First-principles data

Calculations on ScZr5Zn4 (P4/mmm) with PET-MAD-S 1.6 (machine-learned potential) (remark: doubtful: it relaxed to a cell whose proportions differ from the given one's by over 8%) yield a unit-cell volume (Z = 1) of 195.3 Å³.
With r2SCAN, we obtain for orthorhombic SrCa2MgO4 (Cmmm, no. 65) a unit-cell volume (Z = 2) of 214.9 Å³.
With r2SCAN+rVV10, we obtain for tetragonal Li2BaSiSe4 (I-42m, no. 121) a unit-cell volume of 397.4 Å³ and a number of formula units Z of 2.
With PET-OMat-S (machine-learned potential), we obtain for Li3Zn2SbO6 (C2/m) a unit-cell volume (24 atoms) of 240.2 Å³.
Calculations on rhombohedral ordered CdS0.6Se0.4 (R3m, no. 160) with Stillinger-Weber (force field) yield a unit-cell volume (hexagonal axes) of 778.4 Å³, a number of atoms in the cell of 30 and a volume per atom of 25.95 Å³.
Calculations on tetragonal LaAgGa2Al (I-4m2, no. 119) with PBEsol yield a unit-cell volume (10 atoms) of 198.9 Å³.
Calculations on BaPbO3 (Imma) with r2SCAN yield a unit-cell volume (20 atoms) of 315.8 Å³.
With LDA, we obtain for rhombohedral Au4C3 (R-3m, no. 166) a unit-cell volume (hexagonal axes) of 288.9 Å³ and a number of formula units Z of 3.
Calculations on In3GaTeSe2S (P2/m) with r2SCAN+D3(BJ) yield a unit-cell volume of 464.7 Å³ and a number of atoms in the cell of 16.
With PET-OMAD-S (machine-learned potential), we obtain for hexagonal AlB2N3 (P63mc, no. 186) a unit-cell volume of 88.79 Å³ and a number of atoms in the cell of 12.
With rev-vdW-DF2, we obtain for orthorhombic GeSe a unit-cell volume (8 atoms) of 188.6 Å³.
With N12, we obtain for In2Al4N3P3 (P3m1) a unit-cell volume (Z = 1) of 194.5 Å³.
With LDA, we obtain for tetragonal MgCu2SiS4 (I-42m, no. 121) a unit-cell volume (Z = 2) of 284.8 Å³.
With PBE, we obtain for HfSiO4 (F-43m) a unit-cell volume (24 atoms) of 555.1 Å³.
Calculations on orthorhombic DyIrSb (Pnma, no. 62) with PBE yield a unit-cell volume of 257.3 Å³, a number of formula units Z of 4 and a volume per atom of 21.44 Å³.
Calculations on cubic Hg3Te2Cl2 (I213, no. 199) with vdW-DF-cx yield a unit-cell volume of 763.5 Å³ and a number of atoms in the cell of 28.